With r²SCAN, we obtain for YVO4 in Cmcm, no. 63 a bulk over shear modulus of 1.98, a longitudinal sound speed of 5.63 km/s, a transverse sound speed of 3.09 km/s, a mean sound speed of 3.45 km/s, a Debye temperature of 417 K and a minimum lattice thermal conductivity of 1.1 W/(m K).
Calculations on Ca3Ag3Al8 in Immm with r²SCAN (remark: metallic, and in good metals electrons carry most of the heat) yield a bulk over shear modulus of 1.46, a longitudinal sound speed of 5.79 km/s, a transverse sound speed of 3.46 km/s, a mean sound speed of 3.83 km/s, a Debye temperature of 419 K and a minimum lattice thermal conductivity of 0.96 W/(m K).
With r²SCAN, we obtain for Pt2ZrO6 in P-31m, no. 162 a bulk over shear modulus of 2.40, a longitudinal sound speed of 6.12 km/s, a transverse sound speed of 3.17 km/s, a mean sound speed of 3.55 km/s, a Debye temperature of 468 K and a minimum lattice thermal conductivity of 1.4 W/(m K).
Calculations on Cr3RhP4 in Pm, no. 6 with r²SCAN (remark: metallic, and in good metals electrons carry most of the heat) yield a bulk over shear modulus of 1.27, a longitudinal sound speed of 6.28 km/s, a transverse sound speed of 3.89 km/s, a mean sound speed of 4.29 km/s, a Debye temperature of 534 K and a minimum lattice thermal conductivity of 1.4 W/(m K).